DFT results

Formula  Space group  Functional  Absolute local spin moment on Ir including SOC [μB]  Absolute local spin moment on O including SOC [μB]
Ba2IrO4  P4/mmm, #123  r2SCAN  1.11  0.26